Simulation summary

r2SCAN+rVV10 gives the Co(10-10)/GeS monolayer contact (remark: the sheet didn't stay whole) a work of adhesion W_adh for rigid separation of 2.782 J m-2, an interlayer distance of 1.609 Å, a WF of the contact of 4.857 eV and a vacuum level with the sheet relative to that without it of -0.722 eV.
r2SCAN+rVV10 predicts that monolayer α-In2Se3 (octahedral In down) on Pt3Sn(111) has a work of adhesion W_adh for rigid separation of 1.004 J m-2, an interlayer distance of 2.518 Å, a WF of the contact of 5.112 eV and a vacuum level with the sheet relative to that without it of -1.097 eV.
r2SCAN+rVV10 gives the Al(111)/ZrSe2 monolayer contact a work of adhesion W_adh for rigid separation of 0.609 J m-2, an interlayer distance of 2.776 Å, a WF of the contact of 4.058 eV and a vacuum level with the sheet relative to that without it of 0.984 eV.
r2SCAN+rVV10 gives the Pb(100)/MoTe2 monolayer contact a work of adhesion W_adh for rigid separation of 0.363 J m-2, an interlayer distance of 3.46 Å, a WF of the contact of 3.98 eV and a vacuum level with the sheet relative to that without it of 0.187 eV.